Computed values

crystal, method, remark, result
1L-WS2/Sb(01-12) interface, r2SCAN+rVV10, -, rigid work of separation 0.340 J m-2; vertical distance between the monolayer and the surface 3.40 Å; work function Φ of the contact 4.149 eV; vacuum level shift on adding the 2D layer 0.156 eV
1L-MoSSe (Se side down)/Sc(10-10) interface, r2SCAN+rVV10, the sheet didn't stay whole, rigid work of separation 4.05 J m-2; vertical distance between the monolayer and the surface 1.77 Å; work function Φ of the contact 3.67 eV; vacuum level shift on adding the 2D layer 1.75 eV
1L-phosphorene/VTe2 interface, r2SCAN+rVV10, -, rigid work of separation 0.313 J m-2; vertical distance between the monolayer and the surface 3.57 Å; work function Φ of the contact 4.793 eV; vacuum level shift on adding the 2D layer 0.100 eV
monolayer α-In2Se3 (tetrahedral In down) on Ir(110), r2SCAN+rVV10, the sheet didn't stay whole, rigid work of separation 2.498 J m-2; vertical distance between the monolayer and the surface 2.03 Å; work function Φ of the contact 4.947 eV
monolayer antimonene on ZrN(100), r2SCAN+rVV10, the sheet didn't stay whole, rigid work of separation 1.38 J m-2; vertical distance between the monolayer and the surface 3.05 Å; work function Φ of the contact 2.23 eV; vacuum level shift on adding the 2D layer 1.62 eV